Simulation summary

Cs2Zr(BO3)2 (R-3m) / optB86b-vdW / volume of the unit cell (hexagonal axes, 33 atoms): 509.5 Å³
CaMgP2Pt2 (Pmc21) / r2SCAN meta-GGA / unit-cell volume: 219.5 Å³ / number of formula units Z: 2
Fe6Ge5 (C2/m) / r2SCAN meta-GGA / cell volume V: 579.5 Å³ / number of formula units Z: 4
TeZn (R3m) / r2SCAN meta-GGA / unit cell volume (hexagonal axes): 1029 Å³ / number of atoms in the cell: 36